Task: estimate the r2SCAN+U result for a disordered solid solution of Sr2V0.875Ti0.125O4 in I4/mmm.
Answer: average volume per atom 13.4 Å³ per atom

Q: What does hybrid DFT (HSE06) give for Mn3Al2Si in Cmmm (remark: doubtful: it includes the strain energy of another functional's geometry)?
A: The formation energy from the elements is 0.08 eV/atom.

Task: estimate the r2SCAN+rVV10 result for Ba5AlAt5 in C2/m.
Answer: mean Bader charge on barium atoms 1.26 e, mean Bader charge on aluminum atoms -2.17 e and mean Bader charge on astatine atoms -0.82 e

Q: What does PET-MAD-S 1.6 (machine-learned potential) give for LaZrScSi in C2/m (superlattice with 2/2 periodicity)?
A: The formation energy from the elements is -0.48 eV/atom.

Q: What does r2SCAN+rVV10 give for Ba2ZnSi2S7 in C2/c?
A: The absolute value of eQV_zz/h at the zinc nucleus is 7.54 MHz, the frequency of the uppermost Zn NQR line is 2.17 MHz, the main component Vzz of the EFG tensor at Si is 3.32 ×10²¹ V/m² and the Si-site field-gradient asymmetry parameter is 0.64.

Q: What does DFT (PBEsol) give for HfTi2Rh3Ni2B in Amm2?
A: The density of states within about 0.4 eV of the Fermi energy is 0.487 states/eV per atom, the polycrystalline shear modulus in the Voigt-Reuss-Hill approximation is 107.4 GPa, the isotropic Young's modulus in the Voigt–Reuss–Hill (VRH) scheme is 277.8 GPa, the highest Γ-point phonon frequency of the simulation cell is 538.5 cm^-1, the mixing energy relative to Hf3Rh3Ni2B and Ti3Rh3Ni2B in the P-62m structure is 14.93 meV/atom and the Voigt-Reuss-Hill Poisson ratio ν_VRH is 0.294.

Task: estimate the DFT (r2SCAN) result for MgPd3O6 in Cmmm.
Answer: Frohlich coupling strength for holes 0.673, hole polaron binding energy 28 meV, hole-polaron mass m_pol 1.7 m0 and effective LO phonon energy ħω_LO 43 meV

Task: estimate the DFT (r2SCAN) result for Pd5Au in Cmmm.
Answer: magnetic moment per atom 0.21 μB/atom